When AlMgPS (Pca21, #29) is calculated with r2SCAN, the unit cell volume (16 atoms) is 346.2 Å³.
We ran PBE on Ge2SeSn2Te3 (P4/mmm, #123) and found that its unit-cell volume (8 atoms) is 231.5 Å³.
We ran MACE-MPA-0 (machine-learned potential) on Na2H2BiI (Pm) (remark: doubtful: it relaxed to a cell whose proportions differ from the given one's by over 8%) and found that its unit cell volume is 157.1 Å³ and its number of atoms in the cell is 6.
We ran r2SCAN on Ru3Sc2W (Cmmm, #65) and found that its unit cell volume is 189.1 Å³ and its number of atoms in the cell is 12.
When S2Se3Sn3Te (Cm, #8) is calculated with optB88-vdW, the volume of the unit cell (Z = 2) is 496.1 Å³ and the volume per atom is 27.56 Å³.
When β-CNb2 is calculated with r2SCAN+rVV10, the unit cell volume is 125.7 Å³ and the number of atoms in the cell is 9.
When BiMg2Pd3 (C2/m, #12) is calculated with r2SCAN, the unit cell volume (Z = 2) is 209.5 Å³.
We ran r2SCAN+rVV10 on H2N2Th (P21/c, #14) and found that its unit-cell volume (20 atoms) is 222.0 Å³ and its volume per atom is 11.10 Å³.